Simulation summary

Q: What does r²SCAN give for PdTc3 in P63/mmc?
A: The resistivity–mean free path product along the worst axis is 13.9 ×10⁻¹⁶ Ω m².

Task: estimate the r²SCAN result for Mg2Zn3 in Cmce.
Answer: resistivity–mean free path product along the worst axis 25.0 ×10⁻¹⁶ Ω m²

Task: estimate the r²SCAN result for InCrSe2 in R3m.
Answer: resistivity–mean free path product along the worst axis 75.8 ×10⁻¹⁶ Ω m² and spin polarization P of the electric current 53 %

Q: What does r²SCAN give for PtRu3 in P-6m2?
A: The resistivity–mean free path product along the worst axis is 11.4 ×10⁻¹⁶ Ω m².

Q: What does r²SCAN give for MnAsSe in P21/c?
A: The resistivity–mean free path product along the worst axis is 52.2 ×10⁻¹⁶ Ω m² and the spin polarization P of the electric current is 100 %.

Task: estimate the r²SCAN result for Zn2HfGe2 in Cmcm.
Answer: resistivity–mean free path product along the worst axis 30.7 ×10⁻¹⁶ Ω m²

Task: estimate the r²SCAN result for AuY4Ge8 in Pmm2.
Answer: resistivity–mean free path product along the worst axis 148 ×10⁻¹⁶ Ω m²

Task: estimate the r²SCAN result for Cu2Ni5Sb in I4/mmm.
Answer: resistivity–mean free path product along the worst axis 12.7 ×10⁻¹⁶ Ω m²

Q: What does r²SCAN give for RhRuLaAs2 in I-4m2?
A: The resistivity–mean free path product along the worst axis is 21.8 ×10⁻¹⁶ Ω m².

Task: estimate the r2SCAN+U+rVV10 result for VInI4 in C2/m.
Answer: resistivity–mean free path product along the worst axis 872 ×10⁻¹⁶ Ω m² and spin polarization P of the electric current -12 %

Q: What does r²SCAN give for Sn2Au9Sr3 in Immm?
A: The resistivity–mean free path product along the worst axis is 25.3 ×10⁻¹⁶ Ω m².

Task: estimate the r²SCAN result for AuAg6Pd in P-6m2.
Answer: resistivity–mean free path product along the worst axis 13.6 ×10⁻¹⁶ Ω m²

Task: estimate the r2SCAN+U result for Mn3VP6O24 in R3.
Answer: resistivity–mean free path product along the worst axis 177 ×10⁻¹⁶ Ω m² and spin polarization P of the electric current 98 %

Q: What does r²SCAN give for Au5AgGe in P4/mmm?
A: The resistivity–mean free path product along the worst axis is 11.1 ×10⁻¹⁶ Ω m².

Q: What does r2SCAN+U give for paramontroseite vanadium dioxide?
A: The resistivity–mean free path product along the worst axis is 765 ×10⁻¹⁶ Ω m² and the spin polarization P of the electric current is 100 %.

Q: What does r2SCAN+rVV10 give for Bi3P in R3m?
A: The resistivity–mean free path product along the worst axis is 125 ×10⁻¹⁶ Ω m².

Task: estimate the r2SCAN+U result for NiCuO2 in P63/mmc.
Answer: resistivity–mean free path product along the worst axis 20.2 ×10⁻¹⁶ Ω m² and spin polarization P of the electric current 100 %

Q: What does r²SCAN give for Ta4SiC2 in Cmcm?
A: The resistivity–mean free path product along the worst axis is 25.4 ×10⁻¹⁶ Ω m².

Q: What does r²SCAN give for ordered Ba0.75Ca0.25Zn in P4/mmm?
A: The resistivity–mean free path product along the worst axis is 22.9 ×10⁻¹⁶ Ω m².

Q: What does r²SCAN give for Cu4Ti3Si4 in Immm?
A: The resistivity–mean free path product along the worst axis is 28.5 ×10⁻¹⁶ Ω m² and the spin polarization P of the electric current is -11 %.

Task: estimate the r²SCAN result for ZnAg3 in Pmmn.
Answer: resistivity–mean free path product along the worst axis 11.6 ×10⁻¹⁶ Ω m²

Q: What does r²SCAN give for ordered Ba0.5Ca0.5Pt5 in Pmmm?
A: The resistivity–mean free path product along the worst axis is 16.7 ×10⁻¹⁶ Ω m².

Task: estimate the r²SCAN result for Rh2YEuB2N2 in P4mm.
Answer: resistivity–mean free path product along the worst axis 30.7 ×10⁻¹⁶ Ω m² and spin polarization P of the electric current -40 %

Q: What does r²SCAN give for GaNi3Ca2As4 in P-4m2?
A: The resistivity–mean free path product along the worst axis is 42.8 ×10⁻¹⁶ Ω m².

Q: What does r²SCAN give for ZrHf2Si in Cmcm?
A: The resistivity–mean free path product along the worst axis is 38.9 ×10⁻¹⁶ Ω m².

Q: What does r²SCAN give for ordered Ba0.5Ca2.5Zn2 in P4/mmm?
A: The resistivity–mean free path product along the worst axis is 25.8 ×10⁻¹⁶ Ω m².

Q: What does r²SCAN give for Ti3Rh2Pt2 in C2/m?
A: The resistivity–mean free path product along the worst axis is 20.6 ×10⁻¹⁶ Ω m².

Q: What does r²SCAN give for Sn2In5Ca4 in P2/m?
A: The resistivity–mean free path product along the worst axis is 25.8 ×10⁻¹⁶ Ω m².

Q: What does r²SCAN give for SnYCa2O in P4/mmm?
A: The resistivity–mean free path product along the worst axis is 21.5 ×10⁻¹⁶ Ω m².

Task: estimate the r²SCAN result for ZnInGa2 in P4/mmm.
Answer: resistivity–mean free path product along the worst axis 8.42 ×10⁻¹⁶ Ω m²

Q: What does r²SCAN give for Cu2Pt3Mg2 in Cmmm?
A: The resistivity–mean free path product along the worst axis is 14.8 ×10⁻¹⁶ Ω m².

Q: What does r²SCAN give for Ru4Ir3 in P63/m?
A: The resistivity–mean free path product along the worst axis is 9.00 ×10⁻¹⁶ Ω m².